{"compound": "Fe2CdSiP", "space_group": "I4mm, no. 107", "method": "GGA-PBEsol", "volume of the unit cell (Z = 2) [Å³]": 133.4}
{"compound": "silver aluminate (AgAlO2)", "space_group": "I-42d, no. 122", "method": "r2SCAN+D3(BJ)-ATM", "unit cell volume [Å³]": 200.7, "number of atoms in the cell": 16, "volume per atom [Å³]": 12.54}
{"compound": "NaPbVO5", "space_group": "C2/c", "method": "r2SCAN+U", "unit cell volume (32 atoms) [Å³]": 448.3, "volume per atom [Å³]": 14.01}
{"compound": "C14H9MnO7", "space_group": "P-1, no. 2", "method": "r2SCAN+rVV10", "conventional cell volume [Å³]": 685.7, "number of formula units Z": 2, "volume per atom [Å³]": 11.06}
{"compound": "SiB2S3", "space_group": "R-3", "method": "r²SCAN", "volume of the conventional unit cell (hexagonal axes, 108 atoms) [Å³]": 2111}
{"compound": "InSc5N6", "space_group": "C2/m, no. 12", "method": "GGA-PBEsol", "unit cell volume (24 atoms) [Å³]": 274.2}
{"compound": "zinc-blende boron phosphide", "method": "SCAN", "volume of the conventional unit cell (8 atoms) [Å³]": 92.94}
{"compound": "Bi2CuMnO6", "space_group": "C2/m", "method": "r2SCAN+U", "volume of the conventional unit cell [Å³]": 242.8, "number of atoms in the cell": 20, "volume per atom [Å³]": 12.14}
{"compound": "antiperovskite InSc3N", "space_group": "Pm-3m, no. 221", "method": "WC", "cell volume V (Z = 1) [Å³]": 86.03, "volume per atom [Å³]": 17.21}
{"compound": "Pt7Hf6Ge3As4", "space_group": "R3, no. 146", "method": "GGA-PBEsol", "unit cell volume (hexagonal axes) [Å³]": 1186, "number of atoms in the cell": 60}
{"compound": "CuGdS2", "space_group": "P2_1/c, no. 14", "method": "r²SCAN", "volume of the unit cell [Å³]": 303.0, "number of formula units Z": 4}
{"compound": "Ni4Si3Ge", "space_group": "Pm, no. 6", "method": "SevenNet-l3i5 (machine-learned potential)", "unit-cell volume [Å³]": 100.1, "number of atoms in the cell": 8}